compound; space group; method; unit-cell volume (18 atoms) [Å³]; volume per atom [Å³]
Nb2WSi6; C222; HSEsol; 248.7; 13.82